Computed values

EAM (force field) predicts that Ta₅W (space group P4/mmm) has a unit cell volume (Z = 1) of 105.4 Å³. r2SCAN gives Mg₃PtAl₃Ge₂ (space group P-62m) a unit cell volume (Z = 1) of 157.6 Å³ and a volume per atom of 17.51 Å³. r2SCAN predicts that Tl-1201 (TlSr₂CuO₅) (space group P4/mmm) has a unit cell volume (Z = 1) of 122.1 Å³. PET-MAD-S 1.6 (machine-learned potential) predicts that Pb3HfTi2S9 (space group Cmmm) has a unit cell volume (Z = 2) of 691.9 Å³. r2SCAN predicts that Ca₅GeP₂ (space group Cmce) has a unit cell volume of 877.1 Å³ and a number of formula units Z of 4. r2SCAN predicts that CuCrO(AsO4) (space group C2/c) has a unit cell volume (32 atoms) of 356.8 Å³. HSE06 gives CuTi₂O₅ (space group C2/c) a unit cell volume (Z = 4) of 337.6 Å³. r2SCAN gives Mg₂PbSe₂Te (space group Cmc2₁) a unit cell volume (24 atoms) of 758.4 Å³. PET-OMat-S (machine-learned potential) gives Mg2NiPd3Al2 (space group I4mm) a unit cell volume (Z = 2) of 237.9 Å³. r2SCAN+rVV10 gives ScAlZrSe₅ (space group P3m1) a unit cell volume (Z = 1) of 200.1 Å³. r2SCAN+SOC predicts that CaC₂N₂S₂ (space group C2/c) has a unit cell volume (28 atoms) of 484.9 Å³. PBEsol gives NbMoRhAl (space group P4mm) a unit cell volume (4 atoms) of 60.66 Å³.